We ran r²SCAN+D3(BJ)-ATM+SOC on tin platinum sulfide (SnPt3S8) (space group P-3m1, #164) and found that its unit cell volume (Z = 1) is 241.9 Å³.
When HoCoO3 (space group Pnma) is calculated with rVV10, the unit cell volume is 211.8 Å³, the number of formula units Z is 4 and the volume per atom is 10.59 Å³.
We ran GGA-PBEsol on ReB2-type B2Ru and found that its unit cell volume is 52.53 Å³ and its number of atoms in the cell is 6.
When SeSn3Te2 (space group P-3m1, #164) is calculated with GGA-PBE, the unit cell volume (Z = 1) is 186.7 Å³.
We ran r²SCAN on Mn (space group P63/mmc, #194) and found that its unit cell volume is 41.63 Å³, its number of atoms in the cell is 4 and its volume per atom is 10.41 Å³.
We ran r²SCAN+rVV10 on MoV2S6 (space group R-3) and found that its unit cell volume (hexagonal axes) is 469.1 Å³ and its number of atoms in the cell is 27.
When CdZn2O3 (space group C2) is calculated with SevenNet-l3i5 (machine-learned potential), the unit cell volume is 331.0 Å³ and the number of formula units Z is 4.
When palladium silicide (Pd2Si) (space group P-62m, #189) is calculated with r²SCANh, the unit cell volume is 125.9 Å³, the number of atoms in the cell is 9 and the volume per atom is 13.99 Å³.
When barium tungsten oxide (Ba3WO6) (space group R-3, #148) is calculated with r²SCAN, the unit cell volume (hexagonal axes, Z = 3) is 509.1 Å³.
We ran LDA on potassium indium oxide (KInO2) (space group R-3m, #166) and found that its unit cell volume (hexagonal axes) is 198.3 Å³, its number of formula units Z is 3 and its volume per atom is 16.52 Å³.
We ran LDA on HgPb4S3Se2 (space group I4mm, #107) and found that its unit cell volume (Z = 2) is 491.7 Å³.
When intermetallic GdPt2 (space group Fd-3m, #227) is calculated with vdW-DF3-opt2, the unit cell volume (24 atoms) is 451.9 Å³.